Computed values

| Compound | Space group | System | Method | Remark | Formation enthalpy [eV] |
|---|---|---|---|---|---|
| cubic AuCu4Sn | F-43m, #216 | neutral Au monovacancy (V_Au), 24-atom supercell, referenced to the pure elements | vdW-DF2 | doubtful | 0.1 |
| orthorhombic MgZnO2 | Pmc21, #26 | neutral Mg interstitial (Mg_i), 32-atom supercell, referenced to the pure elements | DFT-PBEsol | - | 1.5 |
| monoclinic TaMo3Se4Te4 | Cm, #8 | neutral Mo monovacancy (V_Mo) (site 1 of 3), 24-atom supercell, referenced to the pure elements | r²SCAN+rVV10 | - | 3.8 |
| trigonal PtPd2Ag3 | P-3m1, #164 | neutral Ag-on-Pt antisite defect (Ag_Pt), 36-atom supercell, referenced to the pure elements | DFT-PBEsol | - | -0.3 |
| WO3 | P-421m | neutral O vacancy, site 4e at 0.24 0.74 0.51, O-rich | DFT-r2SCAN | - | 3.5 |
| trigonal Ga5Al3Se4S4 | P3m1, #156 | neutral Al-on-Ga antisite defect (Al_Ga) (site 2 of 5), 48-atom supercell, referenced to the pure elements | rVV10 | - | -0.4 |
| La2Pd4GeAs3 | P-4m2 | neutral Pd vacancy (site 3 of 3), 30-atom cell, from the pure elements | DFT-PBEsol | - | 1.5 |
| hexagonal Cu2Si | P-62m, #189 | neutral Cu-on-Si antisite defect (Cu_Si) (site 1 of 2), Cu-rich case, periodic cell with 27 atoms | DFT-PBEsol | - | -0.5 |